{"compound": "hexagonal WSSe", "space_group": "P-6m2, no. 187", "method": "rev-vdW-DF2", "volume of the conventional unit cell [Å³]": 115.4, "number of formula units Z": 2}
{"compound": "hexagonal SnC", "space_group": "P6_3mc, no. 186", "method": "PET-MAD-S 1.6+D3(BJ) (machine-learned potential)", "volume of the unit cell (8 atoms) [Å³]": 127.4}